DFT results

## hexagonal C6 Cr1 Hf12 Sn5 [P-62m]
r²SCAN results
volume of the unit cell (Z = 1): 414.5 Å³

## monoclinic ordered Sn0.75Si0.25O2 [C2/m]
PBEsol results
volume of the unit cell (24 atoms): 263.9 Å³

## rhombohedral Al1 Cr2 N4 Ti1 [R-3m]
r²SCAN results
volume of the unit cell (hexagonal axes, 24 atoms): 214.6 Å³

## cubic Ge1 Ti1 [F-43m]
PET-MAD-S 1.6 (machine-learned potential) results
volume of the unit cell (8 atoms): 196.1 Å³

## Ga4PAs2Sb [Pmm2]
MS1 results
volume of the unit cell: 189.7 Å³
number of formula units Z: 1

## rhombohedral Pd3 Pt5 [R-3m]
PBEsol results
volume of the unit cell (hexagonal axes): 355.5 Å³
number of formula units Z: 3

## NaAgAl2(CO3)2(OH)4 [C2/m]
r²SCAN results
volume of the unit cell (40 atoms): 395.6 Å³

## trigonal B3 Ga2 In1 N3 P3 [P31m]
PBE results
volume of the unit cell (12 atoms): 152.2 Å³
volume per atom: 12.68 Å³

## cubic Ni1 Sb1 Sn1 [F-43m]
r2SCAN+rVV10 results
volume of the unit cell: 247.6 Å³
number of atoms in the cell: 12

## monoclinic Co1 Cu1 Ta10 [C2/m]
EAM (force field) results
volume of the unit cell (Z = 2): 407.4 Å³

## ZrTiC2 [P4/mmm]
PET-OMAD-S (machine-learned potential) results
volume of the unit cell (4 atoms): 45.65 Å³
volume per atom: 11.41 Å³

## orthorhombic Hf1 La1 N1 O2 [I212121]
PBEsol results
volume of the unit cell (20 atoms): 273.6 Å³
volume per atom: 13.68 Å³

## In4AlAs4Sb [R3m]
HISS results
volume of the unit cell (hexagonal axes, 30 atoms): 841.7 Å³
volume per atom: 28.06 Å³

## cubic Mo1 Nb2 O1 Zr3 [Fd-3m]
PBEsol results
volume of the unit cell: 1903 Å³
number of atoms in the cell: 112

## trigonal Cs2 Fe1 I6 Na1 [P-3m1]
LDA results
volume of the unit cell: 367.9 Å³
number of formula units Z: 1

## trigonal Ba2 In1 Pt4 Sn1 [P-3m1]
r2SCAN+SOC results
volume of the unit cell: 207.7 Å³
number of atoms in the cell: 8

## trigonal Ge1 Lu3 S2 [P-3m1]
PBEsol results
volume of the unit cell: 121.2 Å³
number of formula units Z: 1

## rhombohedral Al2 Ba1 O6 Zr1 [R32]
rigid-ion Morse (force field) results
volume of the unit cell (hexagonal axes, Z = 3): 327.8 Å³
volume per atom: 10.93 Å³

## tetragonal Ca2 Ga1 La1 N1 [P4/mmm]
r²SCAN results
volume of the unit cell: 119.2 Å³
number of atoms in the cell: 5

## cubic Al1 Co1 Sb1 [F-43m]
PBEsol results
volume of the unit cell: 197.4 Å³
number of formula units Z: 4
volume per atom: 16.45 Å³

## monoclinic C2 La6 N1 O3 [C2/m]
r²SCAN results
volume of the unit cell (24 atoms): 449.3 Å³
volume per atom: 18.72 Å³

## trigonal F6 Ga1 Hg1 Li1 [P-31c]
r2SCAN+rVV10 results
volume of the unit cell: 217.3 Å³
number of atoms in the cell: 18

## KBaPd6 [P-6m2]
r²SCAN results
volume of the unit cell: 477.1 Å³
number of atoms in the cell: 24

## cubic ZrW2O8 [P213]
B3LYP results
volume of the unit cell (44 atoms): 796.0 Å³

## A15 V3Pd [Pm-3n]
GAM results
volume of the unit cell (8 atoms): 112.5 Å³
volume per atom: 14.06 Å³

## tetragonal Nb1 Si1 Ti1 [I4mm]
PBEsol results
volume of the unit cell (6 atoms): 93.16 Å³

## rhombohedral Cd1 N2 Si1 [R3m]
PBEsol results
volume of the unit cell (hexagonal axes): 145.6 Å³
number of formula units Z: 3
volume per atom: 12.13 Å³

## monoclinic Ag2 Ga5 Mg12 [C2/m]
r²SCAN results
volume of the unit cell: 765.3 Å³
number of atoms in the cell: 38

## tetragonal Na2 O1 [P42/mnm]
MACE-MPA-0+D3(BJ) (machine-learned potential) results
volume of the unit cell: 96.58 Å³
number of formula units Z: 2

## orthorhombic Mg2 Si3 [Pnnm]
r²SCAN results
volume of the unit cell (10 atoms): 192.5 Å³

## tetragonal Am1 Ge1 Ni2 P1 [I4mm]
r²SCAN results
volume of the unit cell: 155.0 Å³
number of atoms in the cell: 10

## triclinic F12 Hg3 Sb2 [P-1]
r2SCAN+D4 results
volume of the unit cell (Z = 1): 300.2 Å³
volume per atom: 17.66 Å³